Simulation summary

HgSnS (Cmcm) by r2SCAN+rVV10 -> E_above_hull 83 meV atom⁻¹, cohesive energy (E_coh) 2.69 eV per atom, D(E_F) 0.07 per eV per atom, band-structure Sommerfeld coefficient γ_band 0.51 mJ/(mol K²), density 7.42 g/cm³, spin-orbit-corrected formation energy per atom -0.246 eV per atom
Nb2SbO6 (C2/c) by r²SCAN -> E_above_hull 71 meV atom⁻¹, cohesive energy (E_coh) 6.06 eV per atom, D(E_F) 0.13 per eV per atom, band-structure Sommerfeld coefficient γ_band 2.88 mJ/(mol K²), density 5.76 g/cm³, spin-orbit-corrected formation energy per atom -2.447 eV per atom
Pd9FeZr2 (No. 123) by r²SCAN -> E_above_hull 0.0 meV atom⁻¹, cohesive energy (E_coh) 5.04 eV per atom, D(E_F) 0.16 per eV per atom, band-structure Sommerfeld coefficient γ_band 4.4 mJ/(mol K²), density 10.69 g/cm³
ordered LiMg0.5Hg2Cd0.5 (No. 166) by r²SCAN -> E_above_hull 3 meV atom⁻¹, cohesive energy (E_coh) 1.23 eV per atom, D(E_F) 0.25 per eV per atom, band-structure Sommerfeld coefficient γ_band 2.40 mJ/(mol K²), density 9.93 g/cm³, spin-orbit-corrected formation energy per atom -0.300 eV per atom
Pd6RhMg5 (No. 71) by r²SCAN -> E_above_hull 51 meV atom⁻¹, cohesive energy (E_coh) 3.80 eV per atom, D(E_F) 0.37 per eV per atom, band-structure Sommerfeld coefficient γ_band 10.6 mJ/(mol K²), density 7.76 g/cm³
ordered NiGe0.75Si0.25 (No. 6) by r²SCAN -> E_above_hull 21 meV atom⁻¹, cohesive energy (E_coh) 4.67 eV per atom, D(E_F) 0.27 per eV per atom, band-structure Sommerfeld coefficient γ_band 1.28 mJ/(mol K²), density 7.71 g/cm³
MgBi2O5 (No. 63) by r²SCAN -> E_above_hull 135 meV atom⁻¹, cohesive energy (E_coh) 4.00 eV per atom, D(E_F) 0.28 per eV per atom, band-structure Sommerfeld coefficient γ_band 5.36 mJ/(mol K²), density 7.02 g/cm³, spin-orbit-corrected formation energy per atom -1.318 eV per atom
Ni2Y8S (No. 12) by r²SCAN -> E_above_hull 38 meV atom⁻¹, cohesive energy (E_coh) 4.64 eV per atom, D(E_F) 0.73 per eV per atom, band-structure Sommerfeld coefficient γ_band 18.8 mJ/(mol K²), density 4.81 g/cm³
Pd2KP2 (No. 12) by r²SCAN -> E_above_hull 1 meV atom⁻¹, cohesive energy (E_coh) 3.74 eV per atom, D(E_F) 0.27 per eV per atom, band-structure Sommerfeld coefficient γ_band 3.25 mJ/(mol K²), density 4.64 g/cm³
Hf2Te3 (No. 11) by r2SCAN+rVV10 -> E_above_hull 9 meV atom⁻¹, cohesive energy (E_coh) 5.09 eV per atom, D(E_F) 0.20 per eV per atom, band-structure Sommerfeld coefficient γ_band 2.35 mJ/(mol K²), density 8.83 g/cm³, spin-orbit-corrected formation energy per atom -0.903 eV per atom
Ca2Au3Al4Si2 (Cmmm) by r²SCAN -> E_above_hull 0.0 meV atom⁻¹, cohesive energy (E_coh) 4.09 eV per atom, D(E_F) 0.34 per eV per atom, band-structure Sommerfeld coefficient γ_band 8.7 mJ/(mol K²), density 6.45 g/cm³, spin-orbit-corrected formation energy per atom -0.651 eV per atom
AlPdIrTi (No. 119) by r²SCAN -> E_above_hull 27 meV atom⁻¹, cohesive energy (E_coh) 5.79 eV per atom, D(E_F) 0.29 per eV per atom, band-structure Sommerfeld coefficient γ_band 2.76 mJ/(mol K²), density 10.69 g/cm³, spin-orbit-corrected formation energy per atom -0.907 eV per atom
BaPd2In (Pmmn) by r²SCAN -> E_above_hull 0.0 meV atom⁻¹, cohesive energy (E_coh) 3.86 eV per atom, D(E_F) 0.34 per eV per atom, band-structure Sommerfeld coefficient γ_band 3.20 mJ/(mol K²), density 7.45 g/cm³
Au2AgMg3YGd2 (No. 38) by r²SCAN -> E_above_hull 0.0 meV atom⁻¹, cohesive energy (E_coh) 3.57 eV per atom, D(E_F) 0.71 per eV per atom, band-structure Sommerfeld coefficient γ_band 15.12 mJ/(mol K²), density 7.79 g/cm³, spin-orbit-corrected formation energy per atom -0.589 eV per atom
AgPd2RhBa8 (No. 10) by r²SCAN -> E_above_hull 16 meV atom⁻¹, cohesive energy (E_coh) 3.06 eV per atom, D(E_F) 0.33 per eV per atom, band-structure Sommerfeld coefficient γ_band 9.5 mJ/(mol K²), density 4.64 g/cm³
Ce2SrK3O6 (No. 12) by r2SCAN+U -> E_above_hull 0.0 meV atom⁻¹, D(E_F) 0.70 per eV per atom, band-structure Sommerfeld coefficient γ_band 19.8 mJ/(mol K²), density 4.55 g/cm³